Simulation summary

r²SCAN+rVV10 gives Mo(110) on top of DyH2(111) an interfacial work of separation of 2.59 J m-2, a shortest interatomic distance across the interface of 1.91 Å and a junction contact potential of 1.69 eV.

r²SCAN+rVV10 predicts that Ti2O3(01-12) on top of trigonal Si3N4(10-10) (remark: this method failed a lab check: work of separation) has an interfacial work of separation of 2.24 J m-2.

r²SCAN+rVV10 gives Ag2SO4(001) on top of PbClF(001) an interfacial work of separation of 0.50 J m-2, a shortest interatomic distance across the interface of 2.69 Å and an interface dipole Δ of 0.31 eV.

r²SCAN+rVV10 predicts that Ag(001)/Zr-terminated Zr2SnC(0001) has an interfacial work of separation of 3.26 J m-2, a work of adhesion (capped at twice the metal surface energy) of 2.59 J m-2, a contact angle θ of 0 deg and an equilibrium interface separation deq of 2.41 Å.

r²SCAN+rVV10 predicts that NiMnSb(100) on top of PaAs(100) has an interfacial work of separation of 3.29 J m-2, a shortest interatomic distance across the interface of 2.46 Å and a junction contact potential of 0.53 eV.

r²SCAN+rVV10 predicts that Fm-3m TaC(100) on F-43m InAs(100) (remark: this method failed a lab check: work of separation) has an interfacial work of separation of 1.15 J m-2.

r²SCAN+rVV10 gives TbMg(111) on top of CaGa4O7(100) (remark: this method failed a lab check: work of separation) an interfacial work of separation of 3.49 J m-2.

r²SCAN+rVV10 predicts that Im-3m Li(110) on Fm-3m LaMg3(110) has an interfacial work of separation of 1.28 J m-2, a shortest interatomic distance across the interface of 2.88 Å and a junction contact potential of -0.373 eV.

r²SCAN+rVV10 gives Pna21 LiB3O5(100) on Pnma Na2S5(011) an interfacial work of separation of 0.46 J m-2, a shortest interatomic distance across the interface of 2.30 Å and an interface dipole Δ of -0.49 eV.

r²SCAN+rVV10 gives LaOF(101) on top of CaZn2P2(0001) an interfacial work of separation of 1.18 J m-2, a shortest interatomic distance across the interface of 2.00 Å and an interface dipole Δ of -1.35 eV.

r²SCAN+rVV10 predicts that cubic CdSe(110) on top of Mg3P2(110) has an interfacial work of separation of 1.37 J m-2, a shortest interatomic distance across the interface of 2.49 Å and an interface dipole Δ of 0.524 eV.

r²SCAN+rVV10 gives BaAu2O4(110) on top of InF3(0001) an interfacial work of separation of 0.98 J m-2, a shortest interatomic distance across the interface of 1.99 Å and an interface dipole Δ of 0.68 eV.

r²SCAN+rVV10 gives Pd(111) on SrHfO3(001) (orthorhombic perovskite structure) (remark: this method failed a lab check: a work of adhesion's change between two substrates) an interfacial work of separation of 1.41 J m-2, a work of adhesion (capped at twice the metal surface energy) of 1.41 J m-2 and a contact angle θ of 105 deg.

r²SCAN+rVV10 predicts that TmNiSb(100) on top of CuScS2(11-20) has an interfacial work of separation of 1.98 J m-2, a shortest interatomic distance across the interface of 2.25 Å and an interface dipole Δ of -0.458 eV.

r²SCAN+rVV10 gives BaSrTi2O6(110) [perovskite (100)] on top of ZnSb(100), lattice match 2 an interfacial work of separation of 0.439 J m-2, a shortest interatomic distance across the interface of 1.99 Å and an interface dipole Δ of -0.814 eV.

r²SCAN+rVV10 gives Ti2C(111) on top of LaZn(111) an interfacial work of separation of 3.15 J m-2, a shortest interatomic distance across the interface of 2.09 Å and a junction contact potential of 1.65 eV.

r²SCAN+rVV10 predicts that MgAl2O4(111) on top of NiFe2O4(011) [spinel (111)], lattice match 3 has an interfacial work of separation of 2.40 J m-2, a shortest interatomic distance across the interface of 1.73 Å and an interface dipole Δ of -2.73 eV.

r²SCAN+rVV10 gives P21/c Ba2TiO4(10-1) on Pna21 LiB3O5(100) an interfacial work of separation of 1.34 J m-2, a shortest interatomic distance across the interface of 1.42 Å and an interface dipole Δ of -1.65 eV.

r²SCAN+rVV10 predicts that cubic CdSe(110) on top of MoSe2(0001), lattice match 2 has an interfacial work of separation of 0.232 J m-2, a shortest interatomic distance across the interface of 3.34 Å and an interface dipole Δ of 0.0748 eV.

r²SCAN+rVV10 predicts that PtSb(10-11) on top of In2Se3(10-10) (remark: this method failed a lab check: work of separation) has an interfacial work of separation of 1.03 J m-2.

r²SCAN+rVV10 predicts that GaP(100) on top of HoN(100) has an interfacial work of separation of 1.24 J m-2, a shortest interatomic distance across the interface of 1.97 Å and an interface dipole Δ of 1.88 eV.

r²SCAN+rVV10 gives rhombohedral MoS2(0001) on top of RbO(013) an interfacial work of separation of 0.34 J m-2, a shortest interatomic distance across the interface of 3.26 Å and an interface dipole Δ of 3.66 eV.

r²SCAN+rVV10 gives Pmc21 ScAlN2(110) [wurtzite (10-10)] on Fm-3m SrF2(110), fit 2 an interfacial work of separation of 1.17 J m-2, a shortest interatomic distance across the interface of 1.87 Å and an interface dipole Δ of 1.64 eV.

r²SCAN+rVV10 gives the SnSe2 bilayer (remark: this method failed a lab check: work of separation) a work of adhesion of 0.262 J m-2.

r²SCAN+rVV10 predicts that Cu2ZnSiS4(010) on top of NaInSe2(01-12) has an interfacial work of separation of 0.230 J m-2, a shortest interatomic distance across the interface of 2.50 Å and an interface dipole Δ of 0.375 eV.

r²SCAN+rVV10 predicts that PbSb2O6(10-11) on top of Ta3N5(001), lattice match 3 has an interfacial work of separation of 1.55 J m-2, a shortest interatomic distance across the interface of 1.93 Å and an interface dipole Δ of 1.00 eV.

r²SCAN+rVV10 predicts that AlF3(01-12) on top of ScTaO4(010) has an interfacial work of separation of 1.11 J m-2, a shortest interatomic distance across the interface of 1.91 Å and an interface dipole Δ of 2.54 eV.

r²SCAN+rVV10 gives Al(111) on top of SrPd5(0001) an interfacial work of separation of 4.24 J m-2, a shortest interatomic distance across the interface of 2.48 Å and a junction contact potential of -0.983 eV.

r²SCAN+rVV10 predicts that P6/mmm TiB2(10-12) on I4/mmm La2BiO2(103) has an interfacial work of separation of 2.05 J m-2, a shortest interatomic distance across the interface of 1.93 Å and a junction contact potential of -0.16 eV.

r²SCAN+rVV10 predicts that Im-3m Mo(100) on Pnma PdGe(101) has an interfacial work of separation of 3.85 J m-2, a shortest interatomic distance across the interface of 2.48 Å and a junction contact potential of -0.854 eV.

r²SCAN+rVV10 gives BaMoO3(100) on top of Ba3SnO(100) an interfacial work of separation of 2.68 J m-2, a shortest interatomic distance across the interface of 2.13 Å and a junction contact potential of 0.36 eV.

r²SCAN+rVV10 gives monoclinic MoO2(100) on top of Mg2Ge(110) (remark: this method failed a lab check: work of separation) an interfacial work of separation of 1.40 J m-2.